{"formula": "monoclinic InZr2Te4", "sg": "P2/m, monoclinic", "xc": "r2SCAN", "formation energy [eV per atom]": -0.88}
{"formula": "hexagonal Sc3IrIn3Si2", "sg": "P-62m, hexagonal", "xc": "r2SCAN", "formation energy [eV per atom]": -0.64}
{"formula": "orthorhombic ZnF2·4H2O", "sg": "Pca2_1, orthorhombic", "xc": "r2SCAN+rVV10", "formation energy [eV per atom]": -1.39}
{"formula": "La3PtCu3", "sg": "Imm2", "xc": "r2SCAN", "formation energy [eV per atom]": -0.45}